compound; symmetry; theory; remark; result
AgZnGaS₃; Cm; HSE06; -; "calculated least direct gap 1.99 eV; calculated band gap with spin-orbit coupling 1.94 eV"
NiPO₄; C2; HSE06; -; calculated least direct gap 1.51 eV
KCdPuBr₆; P3̄1c; HSE06; -; calculated least direct gap 3.50 eV
YF3; P-3c1; GW (G0W0@r2SCAN); -; "calculated least direct gap 12.07 eV; quasiparticle weight at valence top 0.80; quasiparticle weight at conduction bottom 0.86; calculated band gap with spin-orbit coupling 12.06 eV; calculated least direct gap with spin-orbit coupling 12.06 eV"
Sr₆Te₅; C2/m; HSE06; -; "calculated least direct gap 0.68 eV; calculated band gap with spin-orbit coupling 0.60 eV; calculated least direct gap with spin-orbit coupling 0.67 eV"
NaNiCl₄; P1̄; HSE06; -; calculated least direct gap 1.21 eV
ThNH; F4̄3m; HSE06; -; "calculated least direct gap 4.25 eV; calculated band gap with spin-orbit coupling 2.99 eV; calculated least direct gap with spin-orbit coupling 3.71 eV"
Rb₂TlInSe₄; I4̄; HSE06; -; "calculated least direct gap 1.63 eV; calculated band gap with spin-orbit coupling 1.60 eV; calculated least direct gap with spin-orbit coupling 1.60 eV"
K₃Sm₃ThSe₈; R3̄m; HSE06; 4f levels left out; "calculated least direct gap 2.74 eV; calculated band gap with spin-orbit coupling 2.59 eV; calculated least direct gap with spin-orbit coupling 2.59 eV"
K₃BN₂; R3̄c; HSE06; -; "calculated least direct gap 2.97 eV; calculated band gap with spin-orbit coupling 2.91 eV"
AgPS; Pnma; HSE06; -; "calculated least direct gap 1.05 eV; calculated band gap with spin-orbit coupling 0.89 eV"
CaGeO₃; C2/c; HSE06; -; "calculated least direct gap 5.07 eV; calculated band gap with spin-orbit coupling 4.96 eV"
FeV3O8; Cm; HSE06; -; calculated least direct gap 2.13 eV
RbScSe₂; R3̄m; HSE06; -; calculated least direct gap 3.12 eV
Na2AlBr5; Cmcm; HSE06; -; "calculated least direct gap 4.11 eV; calculated band gap with spin-orbit coupling 4.05 eV"
Sn3MoF9; Cc; HSE06; -; calculated least direct gap 3.17 eV
K₂BaSbH; P4/mmm; HSE06; -; "calculated least direct gap 1.22 eV; calculated band gap with spin-orbit coupling 0.90 eV; calculated least direct gap with spin-orbit coupling 1.01 eV"
Rb₃ReO₅; P1̄; r2SCAN0; -; "calculated least direct gap 5.48 eV; density 4.56 g/cm³; energy above competing phases 35 meV/atom"
Rb3ZnO3; C2/m; HSE06; -; calculated least direct gap 0.96 eV
K₃MgIn₃Cl₈; R3̄m; r2SCAN+rVV10; -; calculated least direct gap 3.43 eV
C₁₀H₁₈MgN₁₂O₆; P1̄; HSE06; -; "calculated least direct gap 4.11 eV; calculated band gap with spin-orbit coupling 4.11 eV"
LuCl₃; R3̄; HSE06; -; "calculated least direct gap 6.58 eV; calculated band gap with spin-orbit coupling 6.26 eV"
CsRh₅S₈; C2/m; HSE06; -; "calculated least direct gap 1.74 eV; calculated band gap with spin-orbit coupling 1.39 eV"
C13H9ClO4; P21; HSE06; -; "calculated least direct gap 2.85 eV; calculated band gap with spin-orbit coupling 2.83 eV"